Computed values

CuCa₄ (C2/m, No. 12) | r2SCAN | average Bader charge of Ca 0.75 e | average Bader charge of Cu -2.66 e